DFT results

La6Bi5Se (space group C2/m) by r2SCAN+rVV10 -> La 5d orbital occupancy per atom 2.0, La 4f orbital occupancy per atom 0.2, centre of gravity of the occupied La 4f states with respect to the Fermi energy -1.72 eV, Bi 6s orbital occupancy per atom 1.6, centre of gravity of the occupied Bi 6s states with respect to the Fermi energy -10.69 eV, Bi 6p orbital occupancy per atom 3.7
AsP (space group P3m1) by r2SCAN+rVV10 -> As 4s orbital occupancy per atom 1.8, centre of gravity of the occupied As 4s states with respect to the Fermi energy -11.30 eV, As 4p orbital occupancy per atom 3.1, centre of gravity of the occupied As 4p states with respect to the Fermi energy -4.67 eV, P 3p orbital occupancy per atom 3.3, centre of gravity of the occupied P 3p states with respect to the Fermi energy -4.34 eV
AlFe$_2$YSr$_2$O$_7$ (space group Ima2) by r2SCAN+U -> Y 4d orbital occupancy per atom 1.2, yttrium 4d band centre (filled states only, valence band top at zero) -4.20 eV, Fe 3d orbital occupancy per atom 6.2, iron 3d band centre (filled states only, valence band top at zero) -3.71 eV, Al 3p orbital occupancy per atom 0.7, aluminum 3p band centre (filled states only, valence band top at zero) -5.17 eV
Ga$_7$AuY$_2$ (space group P4mm) by DFT-r2SCAN -> Ga 4p orbital occupancy per atom 2.2, centre of gravity of the occupied Ga 4p states with respect to the Fermi energy -4.26 eV
Cu$_3$Sm$_3$Sb$_4$ (space group I-43d) by DFT-r2SCAN -> Sb 5p orbital occupancy per atom 3.8, antimony 5p band centre (filled states only, valence band top at zero) -2.74 eV
Sc7Rh2Bi2 (space group Imm2) by DFT-r2SCAN -> Sc 3d orbital occupancy per atom 1.8, centre of gravity of the occupied Sc 3d states with respect to the Fermi energy -1.70 eV, Rh 4d orbital occupancy per atom 8.4, centre of gravity of the occupied Rh 4d states with respect to the Fermi energy -2.85 eV, Bi 6s orbital occupancy per atom 1.7, centre of gravity of the occupied Bi 6s states with respect to the Fermi energy -11.42 eV
Y2CTe (space group R-3m) by DFT-r2SCAN -> Y 4d orbital occupancy per atom 1.9, C 2p orbital occupancy per atom 3.4, centre of gravity of the occupied C 2p states with respect to the Fermi energy -1.54 eV, Te 5s orbital occupancy per atom 1.6, centre of gravity of the occupied Te 5s states with respect to the Fermi energy -11.49 eV, Te 5p orbital occupancy per atom 4.6
Cu$_6$BaGe$_2$S$_8$ (space group Pbcm) by DFT-r2SCAN -> Ge 4p orbital occupancy per atom 2.2, S 3p orbital occupancy per atom 4.8, sulfur 3p band centre (filled states only, valence band top at zero) -4.12 eV
ScLi$_3$F$_6$ (space group P-3c1) by DFT-r2SCAN -> Sc 3d orbital occupancy per atom 1.0, scandium 3d band centre (filled states only, valence band top at zero) -1.89 eV, F 2p orbital occupancy per atom 5.7, fluorine 2p band centre (filled states only, valence band top at zero) -1.14 eV
ZrTi3As2P2 (space group P3m1) by DFT-r2SCAN -> Zr 4d orbital occupancy per atom 3.2, centre of gravity of the occupied Zr 4d states with respect to the Fermi energy -3.08 eV, Ti 3d orbital occupancy per atom 3.0, centre of gravity of the occupied Ti 3d states with respect to the Fermi energy -2.54 eV, As 4s orbital occupancy per atom 1.6, centre of gravity of the occupied As 4s states with respect to the Fermi energy -11.27 eV
Zn$_2$AcPN$_4$ (space group I-42m) by DFT-r2SCAN -> P 3p orbital occupancy per atom 1.2, phosphorus 3p band centre (filled states only, valence band top at zero) -5.35 eV, N 2p orbital occupancy per atom 4.3, nitrogen 2p band centre (filled states only, valence band top at zero) -3.12 eV
NiCo$_3$Sb$_{12}$ (space group R-3) by DFT-r2SCAN -> Sb 5p orbital occupancy per atom 3.3, centre of gravity of the occupied Sb 5p states with respect to the Fermi energy -3.64 eV
FeP$_3$O$_9$ (space group Cc) by r2SCAN+U -> Fe 3d orbital occupancy per atom 5.5, iron 3d band centre (filled states only, valence band top at zero) -5.63 eV, P 3p orbital occupancy per atom 1.1, phosphorus 3p band centre (filled states only, valence band top at zero) -5.93 eV, O 2p orbital occupancy per atom 5.1, oxygen 2p band centre (filled states only, valence band top at zero) -3.05 eV
AuGaAl (space group P4/nmm) by DFT-r2SCAN -> Au 5d orbital occupancy per atom 9.5, centre of gravity of the occupied Au 5d states with respect to the Fermi energy -6.09 eV, Ga 4s orbital occupancy per atom 1.2, centre of gravity of the occupied Ga 4s states with respect to the Fermi energy -6.37 eV, Ga 4p orbital occupancy per atom 2.1, centre of gravity of the occupied Ga 4p states with respect to the Fermi energy -3.74 eV
CuTmS$_2$ (space group Pnma) by DFT-r2SCAN -> Tm 5d orbital occupancy per atom 1.9, Cu 3d orbital occupancy per atom 9.7, copper 3d band centre (filled states only, valence band top at zero) -1.85 eV, S 3p orbital occupancy per atom 4.8, sulfur 3p band centre (filled states only, valence band top at zero) -3.33 eV